Compound  Space group  Case  Theory  E_f [eV per atom]  experiment
Na2W4O13  C2/m  no spin  DFT-r2SCAN  -2.24  Na2W4O13 (P-1): formation enthalpy -4311 kJ/mol
LaRuAl  No. 129  -  DFT-r2SCAN  -0.50  -
InGa₂UCl₈  No. 10  -  r²SCAN+rVV10  -1.39  -
Pb₃Hg₂Se₃Te₂  No. 8  -  PET-OMat-S (machine-learned potential)  -0.30  -
IrCu₂  No. 71  -  MACE-MPA-0 (machine-learned potential)  0.18  -
Mo9Si  P4/m  no spin  DFT-r2SCAN  -0.03  -
CdBe₂Se₃  No. 36  -  r²SCAN+rVV10  -0.85  -
cubic perovskite KMnF3  Pm-3m  -  vdW-DF3-opt2  -2.69  -